Simulation summary

r2SCAN+rVV10 run on PbGeO3 [Pmmn] (remark: doubtful) finished: harmonic mean of the directional hole effective masses = 1.123 m0